First-principles data

[TPSS] rock-salt tin selenide: unit cell volume = 219.3 Å³, number of formula units Z = 4, volume per atom = 27.42 Å³
[DFT-PBEsol] Zr2Co2Al (space group C2/m) (remark: doubtful: it relaxed to a cell whose proportions differ from the given one's by over 8%): unit cell volume = 155.1 Å³, number of formula units Z = 2
[DFT (r2SCAN)] orthorhombic potassium aurate (space group Cmcm): unit cell volume = 305.0 Å³, number of formula units Z = 4, volume per atom = 19.06 Å³
[DFT (r2SCAN)] cubic KHg₃ (space group Pm3̄m): unit cell volume (Z = 1) = 119.3 Å³
[DFT (r2SCAN)] antifluorite rubidium selenide: unit cell volume (Z = 4) = 521.4 Å³
[MACE-MPA-0 (machine-learned potential)] orthorhombic Ta₅WC₆ (space group Cmmm): unit cell volume (Z = 2) = 265.4 Å³
[PET-OMat-S (machine-learned potential)] cubic HfPdAgCd (space group F4̄3m): unit cell volume = 294.2 Å³, number of atoms in the cell = 16
[DFT-PBEsol] InGa4AlP6 (space group P3m1): unit cell volume = 252.0 Å³, number of atoms in the cell = 12
[DFT (r2SCAN)] orthorhombic KCu₂Ni₂S₃ (space group Pmm2): unit cell volume (16 atoms) = 268.6 Å³
[DFT (r2SCAN)] tetragonal lithium hexafluorozirconate (space group P4₂/mnm): unit cell volume (Z = 2) = 207.2 Å³
[optB88-vdW] tetragonal RbIr₂As₂ (space group I4/mmm): unit cell volume = 228.8 Å³, number of formula units Z = 2
[DFT-PBEsol] triclinic ZnAl₃AsTe₄ (space group P1): unit cell volume = 510.3 Å³, number of atoms in the cell = 18, volume per atom = 28.35 Å³